First-principles data

## Ag3P11 (space group Cm)
DFT (r2SCAN) results
phonon free energy at 50 K: 47 meV per atom
phonon free energy at 100 K: 44 meV per atom
phonon free energy at 200 K: 29 meV per atom
phonon free energy at 298 K: 5 meV per atom
phonon free energy at 600 K: -107 meV per atom
phonon free energy at 1000 K: -314 meV per atom

## LiU3O8 (space group Amm2)
r²SCAN+U results
phonon free energy at 50 K: 56 meV per atom
phonon free energy at 100 K: 54 meV per atom
phonon free energy at 200 K: 43 meV per atom
phonon free energy at 298 K: 24 meV per atom
phonon free energy at 600 K: -74 meV per atom
phonon free energy at 1000 K: -259 meV per atom

## Sr3Ir4Ga4 (space group I-43m)
DFT (r2SCAN) results
phonon free energy at 50 K: 24 meV per atom
phonon free energy at 100 K: 18 meV per atom
phonon free energy at 200 K: -6 meV per atom
phonon free energy at 298 K: -41 meV per atom
phonon free energy at 600 K: -194 meV per atom
phonon free energy at 1000 K: -456 meV per atom

## MnGe2Te4 (space group R-3m)
r²SCAN+rVV10 results
phonon free energy at 50 K: 20 meV per atom
phonon free energy at 100 K: 13 meV per atom
phonon free energy at 200 K: -14 meV per atom
phonon free energy at 298 K: -53 meV per atom
phonon free energy at 600 K: -217 meV per atom
phonon free energy at 1000 K: -494 meV per atom